Calculated properties

Crystal; Symmetry; Case; Functional; Remark; Result
V₃Co; Pm3̄n; -; r2SCAN; -; "mean linear thermal expansion (100 K) 3.2 ppm/K; mean linear thermal expansion (200 K) 5.9 ppm/K; mean linear thermal expansion (300 K) 6.7 ppm/K; mean linear thermal expansion (400 K) 7.1 ppm/K; mean linear thermal expansion (500 K) 7.3 ppm/K; mean linear thermal expansion (700 K) 7.5 ppm/K"
SrYCuTe₂S; Cmcm; -; r2SCAN with spin–orbit coupling; The undoped crystal's own electrons and holes change the coefficient by 10 μV/K or more up to 10¹⁸ per cm³ at 900 K, and the second set's often at heavier doping and lower temperature too. Those values hang on the gap, and on giving electrons and holes the same relaxation time. r2SCAN usually makes a gap too narrow. HSE06 gives these bands a gap of 1.04 eV; "undoped conductivity over relaxation time (a, 600 K) 0.0064 ×10¹⁸ per Ω m s; undoped conductivity over relaxation time (a, 900 K) 0.12 ×10¹⁸ per Ω m s; undoped conductivity over relaxation time (b, 600 K) 0.0035 ×10¹⁸ per Ω m s; undoped conductivity over relaxation time (b, 900 K) 0.064 ×10¹⁸ per Ω m s; undoped conductivity over relaxation time (c, 600 K) 0.0017 ×10¹⁸ per Ω m s; undoped conductivity over relaxation time (c, 900 K) 0.029 ×10¹⁸ per Ω m s"
sinnerite (Cu₆As₄S₉); -; selenium substitutional on arsenic, position 1a, x/a = 0.87, y/b = 0.29, z/c = 0.37; r2SCAN with HSE06 band edges; further charges may be stable; "unpaired electrons (charge 0) 1; unpaired electrons (charge -1) 0.00"
Sc₃CBr₃; P2₁/m; -; r2SCAN; -; calculated band gap 0.00 eV
KPdAsS₄; I4/mcm; -; r2SCAN+rVV10; -; formation energy -0.57 eV per atom
Ti2AsTe2; R-3m; (0001) surface; r2SCAN+rVV10; -; work function 5.03 eV
MgGeP2; I-42d; Ag substituting for Mg, 6.25% Ag; r2SCAN; -; "lattice constant a 5.775 Å; lattice constant c 10.55 Å; mean distance from the doped site to its 4 nearest neighbours 2.496 Å; change in volume per atom -0.294 %"
LiRhPb₄; I4/mcm; -; r2SCAN+rVV10; -; "ratio of the second-greatest to the greatest of the three principal plasma energies 0.78; share of sunlight that a flat surface absorbs 35 %; transmittance of daylight through a film 10 nm thick 19 %; plasmonic quality −ε1/ε2 at 1550 nm 0.15; reflectance at 1550 nm 71 %; contrast of the reflectance between polarisations at 1550 nm 18 points"